DFT results

* CoIr [Pmmn]: r²SCAN d ln M/d ln V 0.89, hydrostatic bulk modulus 277 GPa
* Ni3RhPd [P-1]: r²SCAN d ln M/d ln V 0.61, hydrostatic bulk modulus 212 GPa
* CrAgAl2 [P4/mmm]: r²SCAN d ln M/d ln V 0.79, hydrostatic bulk modulus 112 GPa
* monoclinic FMn6O11 [C2, #5]: r²SCAN+U d ln M/d ln V 0.54, hydrostatic bulk modulus 216 GPa
* VMnFe4Si2 [R-3m]: r²SCAN d ln M/d ln V 2.52, hydrostatic bulk modulus 243 GPa
* cubic Ni4PdV [F-43m, #216]: r²SCAN d ln M/d ln V 5.96, hydrostatic bulk modulus 212 GPa
* rhombohedral CTi4 [R-3m, #166]: r²SCAN d ln M/d ln V 4.61
* Fe2IrPt2 [Immm]: r²SCAN d ln M/d ln V 0.62, hydrostatic bulk modulus 225 GPa
* monoclinic IrTaTi4 [C2/m, #12]: r²SCAN d ln M/d ln V 3.90, hydrostatic bulk modulus 162 GPa
* Ti4FeRu5 [P4/mmm]: r²SCAN d ln M/d ln V 0.48, hydrostatic bulk modulus 227 GPa
* GdCu4Au [F-43m]: r²SCAN d ln M/d ln V 0.11
* hexagonal CeCuSi [P63/mmc, #194]: r²SCAN d ln M/d ln V 0.39, hydrostatic bulk modulus 78.6 GPa
* trigonal Co3La7Y [P3m1, #156]: r²SCAN d ln M/d ln V 2.91
* orthorhombic AuTiZr2 [Ama2, #40]: r²SCAN d ln M/d ln V 3.59, hydrostatic bulk modulus 126 GPa
* orthorhombic AuSnV6 [Amm2, #38]: r²SCAN d ln M/d ln V 2.48, hydrostatic bulk modulus 137 GPa
* tetragonal Au3CrTi4 [P4/mmm, #123]: r²SCAN d ln M/d ln V 4.44, hydrostatic bulk modulus 133 GPa
* tetragonal CuFeLa2N [P4/mmm, #123]: r²SCAN d ln M/d ln V 0.99, hydrostatic bulk modulus 86.8 GPa
* TbTiGe [P4/nmm]: r²SCAN (remark: 4f moments left out) d ln M/d ln V 0.36, hydrostatic bulk modulus 91.8 GPa
* ZrMnC [P-62m]: r²SCAN d ln M/d ln V 1.35, hydrostatic bulk modulus 180 GPa
* monoclinic CrSbSe4 [C2/m, #12]: r²SCAN+rVV10 d ln M/d ln V 0.33, hydrostatic bulk modulus 31.5 GPa
* perovskite DyNiO3 [Pnma, #62]: r²SCAN+U (remark: 4f moments left out) d ln M/d ln V 1.20, hydrostatic bulk modulus 190 GPa
* TiNiRuAl [F-43m]: r²SCAN d ln M/d ln V 3.05, hydrostatic bulk modulus 197 GPa
* tetragonal In4Ti5 [I4/mmm, #139]: r²SCAN d ln M/d ln V 5.89, hydrostatic bulk modulus 95.8 GPa
* tetragonal Ca2CoGe4Pt3 [P-4m2, #115]: r²SCAN d ln M/d ln V 1.88, hydrostatic bulk modulus 111 GPa